{"formula": "W₂Mo₂Mn", "sg": "Cmme, No. 67", "xc": "r2SCAN", "volume [Å³ per atom]": 16}
{"formula": "RbPaS₃", "sg": "Pm3̄m, No. 221", "case": "zirconium-on-protactinium substitution (Zr_Pa)", "xc": "r2SCAN+rVV10 with HSE06 band edges", "remark": "further charges may be stable", "transition level above valence band (+1/-1) [eV]": 0.18, "transition level below conduction band (+1/-1) [eV]": 1.94}